First-principles data

tohdite (Al₅O₈H); r2SCAN meta-GGA; n(Al 3p) per atom summed over filled states: 0.7; normalized first moment of the occupied Al 3p projected density of states about the VBM: -4.21 eV; n(O 2p) per atom summed over filled states: 5.2; normalized first moment of the occupied O 2p projected density of states about the VBM: -3.20 eV; n(H 1s) per atom summed over filled states: 0.3; normalized first moment of the occupied H 1s projected density of states about the VBM: -7.68 eV
A15 AuZr₃ in Pm3̄n, No. 223; r2SCAN meta-GGA; electric field gradient Vzz at Zr: 11.8 ×10²¹ V/m²; asymmetry parameter η of the Zr EFG tensor: 0.00; Zr NQCC (absolute value): 50.3 MHz; max. NQR freq. (Zr): 15.1 MHz; electric field gradient Vzz at Au: 0.00 ×10²¹ V/m²
Ag3Ga(PO4)2 in C2/m, holes; r2SCAN with spin–orbit coupling; Seebeck coefficient at 300 K and a carrier concentration of 1e+18 cm⁻³: 748 μV K⁻¹; Seebeck coefficient at 300 K and a carrier concentration of 1e+19 cm⁻³: 549 μV K⁻¹; Seebeck coefficient at 300 K and a carrier concentration of 1e+20 cm⁻³: 352 μV K⁻¹; Seebeck coefficient at 300 K and a carrier concentration of 1e+21 cm⁻³: 160 μV K⁻¹
TiAl3-type Pt₃V; MACE-MPA-0 (machine-learned potential) (remark: without LO-TO splitting); ω_max(Γ): 169 1/cm
rhombohedral BiZn₃Sr₃As₂H₃ in R3, No. 146, under an applied pressure of 2.5 GPa; r2SCAN meta-GGA; min. optical phonon freq. at Γ (imag. as negative): 74.12 1/cm
orthorhombic Au₄Sr₃Sb₄ in Immm, No. 71, 121Sb Mössbauer effect; r2SCAN+rVV10; mean IS (vs. InSb): -0.70 mm/s
monoclinic NpKN₂ in C2/m, No. 12; r2SCAN shifted to the HSE06 gap; direct absorption edge (α = 1 μm⁻¹): 2.95 eV; calculated offset of the absorption onset above the band gap: 0.11 eV; direct absorption edge (α = 10 μm⁻¹): 2.97 eV; absorption coefficient at 589 nm from direct transitions: 0.00 per μm; ideal solar conversion efficiency of a 0.5 micron thick PV cell without phonon-assisted absorption: 5.0 %
cubic ordered Sn₀.₅Si₀.₅F₃ in Fm3̄m, No. 225, free carriers (electrons); HSE06 with spin–orbit coupling; Seebeck coefficient at 600 K and a carrier concentration of 1e+18 cm⁻³: -674 μV K⁻¹; Seebeck coefficient at 600 K and a carrier concentration of 1e+19 cm⁻³: -475 μV K⁻¹; Seebeck coefficient at 600 K and a carrier concentration of 1e+20 cm⁻³: -280 μV K⁻¹; Seebeck coefficient at 600 K and a carrier concentration of 1e+21 cm⁻³: -109 μV K⁻¹
tetragonal Cu₂AgI₄ in P4̄2m, No. 111, -1.2% isotropic strain within the (001) plane; r2SCAN meta-GGA; cell length a: 5.915 Å; unit-cell edge length c: 6.471 Å; mass density: 5.446 g/cm3; ⟨dNN⟩: 2.616 Å; smallest first-neighbour distance of silver: 2.792 Å; largest Ag–ligand distance in the first coordination shell: 2.792 Å
orthorhombic CaVO3 in Pnma, neutral Ca vacancy, Ca-rich; r2SCAN+U; Δμ_tot: 0.0 μ_B
LaTiSbS6 in Pnma; r2SCAN+rVV10; average volume per atom: 24.2 Å³ per atom
YMn3Ge2 in C2/m; r2SCAN meta-GGA; unscreened plasma frequency: 1.27 eV; vF,rms: 1.19 ×10⁵ m/s; product of resistivity and mean free path: 41.3 ×10⁻¹⁶ Ω m²; lowest free-carrier plasma energy: 0.82 eV; largest principal value of ωp: 1.79 eV; ρλ along the most favorable axis: 22.0 ×10⁻¹⁶ Ω m²